First-principles data

Formula	Space group	Functional	Remark	Result
cubic Al3MnNi4	Im-3m	PBEsol	not the ground state	cell volume V (Z = 2) 186.8 Å³; volume per atom 11.68 Å³
cubic Se8Sr6Ta	Fm-3m	r²SCAN	-	unit cell volume 1882 Å³; number of atoms in the cell 60